First-principles data

According to HSE06 hybrid DFT, Cu2Eu3Se4 in No. 2 (remark: the magnetic order is undecided) has a maximum local moment m_max of 6.88 μ_B, a saturation magnetization of 0.69 T and an energy gain of the FM state over the most stable alternative spin configuration of -3 meV per magnetic atom.
At the r²SCAN+rVV10 with HSE06 band edges level, a Si vacancy defect (Vac_Si) in HgCu2SiTe3Se in No. 8 (under the most favorable growth conditions for the defect) (remark: further charges may be stable) shows a ΔEf(q = +2) with the Fermi energy at the VBM of 1.74 eV, a ΔEf(q = +1) with the Fermi energy at the VBM of 2.29 eV, a ΔEf(q = 0) with the Fermi energy at the VBM of 1.85 eV, a ΔEf(q = -1) with the Fermi energy at the VBM of 2.65 eV and a ΔEf(q = -3) with the Fermi energy at the VBM of 3.81 eV.
According to r2SCAN meta-GGA, Rh3NiY2 in No. 166 has an unscreened free-electron (Drude) plasma energy of 3.50 eV, a lowest plasmon excitation energy of 9.63 eV, a −ε′/ε″ (633 nm) of 0.24, a percentage of solar radiation absorbed by an opaque slab of 36 %, a visible light transmittance of a 10 nm film of 20 % and a width of the hyperbolic region of 0.00 eV.
At the r2SCAN meta-GGA level, Sn3Pd2RuMg3 in No. 189 shows a real part of the dielectric constant at a wavelength of 633 nm of -1.9 and an imaginary permittivity ε″ at 633 nm of 13.
According to r2SCAN meta-GGA, Sn3AlBa3 in No. 12 has a N(EF) including spin-orbit coupling of 0.28 per eV per atom.
At the r²SCAN+rVV10 level, PSe in No. 14 shows a bulk modulus B of 14 GPa.
According to r2SCAN meta-GGA, AlIrNiHf in No. 216 has a σ_abs/V for a small spherical nanoparticle in water at λ = 400–700 nm of 12 μm²/μm³ and a σ_abs/V for a small spherical nanoparticle in water at λ = 700–1350 nm of 7.2 μm²/μm³.
According to r2SCAN meta-GGA, Pt2Hf3Mg in No. 26 has a N(EF) including spin-orbit coupling of 0.55 per eV per atom and a cohesive energy with SOC of 5.84 eV per atom.